Simulation summary

Within r²SCAN, orthorhombic Cu3 Ge1 La4 (Pmm2) is found to have a d(log moment)/d(log volume) of 1.73 and a B of 50.5 GPa.
CrAlGe (Fdd2) was studied in r²SCAN, where its d(log moment)/d(log volume) equals 1.73 and its B equals 83.4 GPa.